Simulation summary

tetragonal magnesium gallium rhodium oxide (MgGaRhO4) (P4122) by r2SCAN with spin–orbit coupling => SOC-induced valence-band spin splitting 0.00 meV, conduction band spin-splitting energy 0.00 meV
triclinic ZnIn2TeSe3 (P1), substitutional Ho on the In site, 1a position with (x, y, z) = (0.26, 0.77, 0.51) by r2SCAN+rVV10 with HSE06 band edges (remark: 4f levels left out) => (+1/0) level relative to the valence band maximum 0.20 eV, (+1/0) level's depth below the conduction band minimum 1.46 eV
orthorhombic PrAsTe (Pnma) by r2SCAN+rVV10 => electric field gradient Vzz at As -28.4 ×10²¹ V/m², asymmetry parameter of the electric field gradient at As 0.39, abs(CQ) for As 213 MHz, highest-frequency As NQR line 109 MHz, electric field gradient Vzz at Te 5.49 ×10²¹ V/m², asymmetry parameter of the electric field gradient at Te 0.18
TlSbP2Se6 (P21), Br on Se's site, site 2a at 0.34 0.41 0.99 by r2SCAN+rVV10 with HSE06 band edges => (+1/−1) level relative to the valence band maximum 0.99 eV, (+1/−1) level's depth below the conduction band minimum 1.08 eV
tetragonal manganese tantalum tungsten oxide (MnTaWO6) (P42nm) by r2SCAN+U => me* 2.80 mₑ
monoclinic zirconium iron silicide (Zr3FeSi3) (C2/m) by DFT (r2SCAN) => ρ 5.88 g/cm^3, energy relative to competing phases 9 meV per atom, crystal binding energy relative to isolated atoms 5.96 eV per atom, Fermi-level density of states 0.42 per eV per atom
hexagonal molybdenum telluride (MoTe2) (P-6m2), substitutional Nd on the Mo site, 1a position (0, 0, 0), optimal growth conditions for forming this defect by r2SCAN+rVV10 with HSE06 band edges (remark: further charges may be stable) => formation energy at the VBM for charge state +1 3.40 eV, formation energy at the VBM for charge state 0 3.56 eV, formation energy at the VBM for charge state -1 4.01 eV
monoclinic gallium plutonium chloride (GaPuCl5) (C2/c) by r2SCAN+rVV10 shifted to the HSE06 gap => computed absorption onset relative to the band gap 0.19 eV, photon energy at which the direct absorption coefficient reaches 10 μm⁻¹ 1.19 eV, ideal PCE at 0.5 μm absorber thickness (direct transitions only) 22.7 %
A-type La2O3, O-F pair (O_i–F_O) by PBE0 (remark: the host may rearrange around F_O–O_i(-3)) => Eb (positive = bound) for F_O^-1 + O_i^-2 → (F_O-O_i)^-3 1.09 eV
hexagonal Mo2BP (P63/mmc) by PET-OMAD-S (machine-learned potential) => lowest zone-centre optic mode frequency (negative when imaginary) 114.8 1/cm
P42/mnm SnO2(101) on Fm-3m Rb2S(111) by r2SCAN+rVV10 with HSE06 band edges => hole barrier from SnO2 into Rb2S -2.78 eV, electron barrier from Rb2S into SnO2 -2.88 eV
orthorhombic intermetallic La3Zn8In3 (Immm) by DFT (r2SCAN) => Drude plasma frequency 3.46 eV, Fermi velocity vF (rms) 4.83 ×10⁵ m/s, electrical resistivity times electron MFP 21.1 ×10⁻¹⁶ Ω m², minimum plasma frequency 2.45 eV, ωp,max 3.89 eV, best-axis ρλ 15.4 ×10⁻¹⁶ Ω m²